Simulation summary

crystal, symmetry, functional, result, observed
SrCaAuAl, Amm2, r2SCAN meta-GGA, modulus of rigidity (G) 11.9 GPa; Young's modulus 31.9 GPa; Poisson ratio (ν) 0.34; D_calc 4.98 g/cm^3; hydrostatic bulk modulus 33.9 GPa; AU 2.9, -
Ca6Mg5Ga, Immm, r2SCAN meta-GGA, modulus of rigidity (G) 17.1 GPa; Young's modulus 42.6 GPa; Poisson ratio (ν) 0.25; D_calc 2.00 g/cm^3; hydrostatic bulk modulus 28.4 GPa; AU 3.0, -
Mn2C, Pnnm, r2SCAN meta-GGA, modulus of rigidity (G) 81 GPa; Young's modulus 205 GPa, -
TaTc, Pm-3m, r2SCAN meta-GGA, modulus of rigidity (G) 142 GPa; Young's modulus 364 GPa; Poisson ratio (ν) 0.28; D_calc 14.5 g/cm^3; hydrostatic bulk modulus 274 GPa; AU 0.36, -
Na2FeAlO4, Pc, r2SCAN+U, modulus of rigidity (G) 35 GPa; Young's modulus 93 GPa, -
CsBa2SnS4Cl, I4/mcm, r2SCAN+rVV10, modulus of rigidity (G) 21.9 GPa; Young's modulus 54.4 GPa; Poisson ratio (ν) 0.24; D_calc 4.25 g/cm^3; hydrostatic bulk modulus 34.4 GPa; AU 0.24, "CsBa2SnS4Cl (α, monoclinic): density 4.17 g/cm³ (calculated from X-ray cell)"
BaGa2Se4, Cccm, r2SCAN+rVV10, modulus of rigidity (G) 18.4 GPa; Young's modulus 46.4 GPa; Poisson ratio (ν) 0.26; D_calc 4.91 g/cm^3; hydrostatic bulk modulus 31.5 GPa; AU 0.41, "density 4.78 g/cm³ (SrAl2Se4 type, directly measured density)"
Ca2ScSbO6, P2_1/c, r2SCAN meta-GGA, modulus of rigidity (G) 95.0 GPa; Young's modulus 239 GPa; Poisson ratio (ν) 0.26; D_calc 4.68 g/cm^3; hydrostatic bulk modulus 163 GPa; AU 0.05, -
AuV2O6, P-1, r2SCAN+U, modulus of rigidity (G) 20.3 GPa; Young's modulus 52.6 GPa; Poisson ratio (ν) 0.30; D_calc 5.35 g/cm^3; hydrostatic bulk modulus 23.1 GPa; AU 14, -
Sb4SeS2, R-3m, r2SCAN+D4, modulus of rigidity (G) 19 GPa; Young's modulus 48 GPa, -
CaMg2In9, P4/mmm, r2SCAN meta-GGA, modulus of rigidity (G) 12.7 GPa; Young's modulus 34.7 GPa; Poisson ratio (ν) 0.37; D_calc 6.27 g/cm^3; hydrostatic bulk modulus 44.1 GPa; AU 0.04, -
TmFe2Ge2, I4/mmm, r2SCAN meta-GGA, modulus of rigidity (G) 56.5 GPa; Young's modulus 146 GPa; Poisson ratio (ν) 0.29; D_calc 8.68 g/cm^3; hydrostatic bulk modulus 117 GPa; AU 0.43, -
C14H20CoCuN4O12, P-1, r2SCAN+rVV10, modulus of rigidity (G) 7.4 GPa; Young's modulus 20.1 GPa; Poisson ratio (ν) 0.36; D_calc 2.01 g/cm^3; hydrostatic bulk modulus 21.7 GPa; AU 4.7, -
BaRh3In2, P6/mmm, r2SCAN meta-GGA, modulus of rigidity (G) 52.5 GPa; Young's modulus 135 GPa; Poisson ratio (ν) 0.29; D_calc 8.90 g/cm^3; hydrostatic bulk modulus 102 GPa; AU 0.20, -
Ti2Sn, Cmcm, r2SCAN meta-GGA, modulus of rigidity (G) 49.7 GPa; Young's modulus 129 GPa; Poisson ratio (ν) 0.29; D_calc 6.38 g/cm^3; hydrostatic bulk modulus 102 GPa; AU 2.0, -
Cd5TeS4, P3m1, r2SCAN+rVV10, modulus of rigidity (G) 14.9 GPa; Young's modulus 41.1 GPa; Poisson ratio (ν) 0.38; D_calc 5.07 g/cm^3; hydrostatic bulk modulus 57.1 GPa; AU 0.27, -
Ca2MnAlO6, P21/c, r2SCAN+U, modulus of rigidity (G) 100 GPa; Young's modulus 255 GPa; Poisson ratio (ν) 0.27; D_calc 4.16 g/cm^3; hydrostatic bulk modulus 187 GPa; AU 0.01, -
FeNi5Al2, Pbam, r2SCAN meta-GGA, modulus of rigidity (G) 89 GPa; Young's modulus 232 GPa, -
Sc4Ru2Cu, R-3m, r2SCAN meta-GGA, modulus of rigidity (G) 33.0 GPa; Young's modulus 89.8 GPa; Poisson ratio (ν) 0.36; D_calc 5.75 g/cm^3; hydrostatic bulk modulus 108 GPa; AU 0.75, -
La3Co2In4, P-6, r2SCAN meta-GGA, modulus of rigidity (G) 30.7 GPa; Young's modulus 78.9 GPa; Poisson ratio (ν) 0.29; D_calc 7.41 g/cm^3; hydrostatic bulk modulus 61.8 GPa; AU 1.6, -
DyNiGe, Pnma, r2SCAN meta-GGA, modulus of rigidity (G) 63 GPa; Young's modulus 160 GPa, -
Zr6Ta2NbC2N7, P6_3mc, r2SCAN meta-GGA, modulus of rigidity (G) 174 GPa; Young's modulus 433 GPa, -
SrGaGeH, P3m1, r2SCAN+rVV10, modulus of rigidity (G) 46 GPa; Young's modulus 107 GPa, -
Mg2NiO3, Immm, r2SCAN+U, modulus of rigidity (G) 126 GPa; Young's modulus 306 GPa; Poisson ratio (ν) 0.22; D_calc 4.65 g/cm^3; hydrostatic bulk modulus 180 GPa; AU 0.02, -
Sr2ZnInO5, Cmc2_1, r2SCAN meta-GGA, modulus of rigidity (G) 55.4 GPa; Young's modulus 144 GPa; Poisson ratio (ν) 0.30; D_calc 5.92 g/cm^3; hydrostatic bulk modulus 115 GPa; AU 0.17, -
Ag5Zn, R32, r2SCAN meta-GGA, modulus of rigidity (G) 26.1 GPa; Young's modulus 72.2 GPa; Poisson ratio (ν) 0.38; D_calc 9.99 g/cm^3; hydrostatic bulk modulus 104 GPa; AU 0.58, -
Sr4ON2, P2/m, r2SCAN meta-GGA, modulus of rigidity (G) 26 GPa; Young's modulus 67 GPa, -
Eu(SH)Br, P6_3mc, r2SCAN+rVV10, modulus of rigidity (G) 6 GPa; Young's modulus 16 GPa, -
melilite-type Sm2Be2GeO7, -, r2SCAN meta-GGA, modulus of rigidity (G) 86.5 GPa; Young's modulus 221 GPa; Poisson ratio (ν) 0.28; D_calc 6.12 g/cm^3; hydrostatic bulk modulus 163 GPa; AU 0.05, -
Y2BiScS6, Ibca, r2SCAN meta-GGA, modulus of rigidity (G) 27 GPa; Young's modulus 71 GPa, -
Pt2PdGa, Fmmm, r2SCAN meta-GGA, modulus of rigidity (G) 55.9 GPa; Young's modulus 154 GPa; Poisson ratio (ν) 0.38; D_calc 15.8 g/cm^3; hydrostatic bulk modulus 208 GPa; AU 0.86, -
La2YSn7, Cmmm, r2SCAN meta-GGA, modulus of rigidity (G) 30.3 GPa; Young's modulus 77.5 GPa; Poisson ratio (ν) 0.28; D_calc 7.04 g/cm^3; hydrostatic bulk modulus 57.6 GPa; AU 0.54, -